At the derived from the RPA on the spins' coupling (on r2SCAN+U's orbitals) level, HfO₆V₂ [No. 12] (remark: too small to rank the orders) shows a ΔE_RPA = E(FM) − E(lowest antiparallel order) of 0.6 meV per magnetic atom.